Simulation summary

At the r2SCAN+rVV10 level, rhombohedral Pt3In2Te2 (platinum indium telluride) (space group R-3m, #166) shows a N(E) within ~0.2 eV of EF of 0.374 states/eV per atom. At the DFT-r2SCAN level, orthorhombic ordered Sr0.5Ca0.5Mg2ZnSn (space group Amm2, #38) shows a N(E) within ~0.2 eV of EF of 0.354 states/eV per atom. At the DFT-PBEsol level, TiPd3 (space group I4/mmm) shows a N(E) within ~0.2 eV of EF of 0.546 states/eV per atom and an average band velocity magnitude at EF of 3.442 10⁵ m/s. At the DFT-HSE06 level, orthorhombic BaCa2Sn intermetallic (space group Cmcm, #63) (ε_biax = +1.6% in the (001) plane, all other strains zero) shows a N(E) within ~0.2 eV of EF of 0.217 states/eV per atom, an energy difference ΔE with respect to the unstrained lattice of 3.635 meV atom⁻¹ and a direction-averaged in-plane stress σip (positive for tension) of 0.860 GPa.